When As4Hf2Ni4Ti (space group Pm, monoclinic) is calculated with r2SCAN meta-GGA, the cell volume (Z = 1) is 169.4 Å³.

When Nb2Si2Ti (space group P4/mbm, tetragonal) is calculated with DFT (PBEsol), the cell volume (10 atoms) is 152.7 Å³.

We ran r2SCAN+U on Al3H4NiO8 (space group P-1, triclinic) and found that its cell volume (32 atoms) is 238.4 Å³ and its volume per atom is 7.450 Å³.

We ran DFT (PBEsol) on ZrCu4Sn (space group F-43m) and found that its cell volume is 348.4 Å³, its number of formula units Z is 4 and its volume per atom is 14.52 Å³.

We ran DFT (PBEsol) on AgNaO4 (space group P2/m, monoclinic) and found that its cell volume (6 atoms) is 72.70 Å³.

We ran DFT (PBEsol) on cubic magnesium stannide and found that its cell volume is 307.0 Å³ and its number of atoms in the cell is 12.

We ran r2SCAN meta-GGA on C3Tc2V3 (space group I4/mmm, tetragonal) and found that its cell volume is 166.2 Å³ and its number of formula units Z is 2.

We ran DFT-LDA on CsRbBr2 (space group P4/mmm) and found that its cell volume is 134.3 Å³ and its number of formula units Z is 1.

When InNaSe2 (space group R-3m, rhombohedral) is calculated with r2SCAN+rVV10, the cell volume (hexagonal axes) is 283.9 Å³ and the number of atoms in the cell is 12.

We ran DFT (PBEsol) on B2AlP2As (space group I-4m2) and found that its cell volume (Z = 2) is 179.7 Å³.

When CoNi3SiGe3 (space group Pm) is calculated with r2SCAN meta-GGA, the cell volume is 102.5 Å³, the number of atoms in the cell is 8 and the volume per atom is 12.81 Å³.

When V2P (space group P-62m) is calculated with r2SCAN meta-GGA, the cell volume (9 atoms) is 112.1 Å³.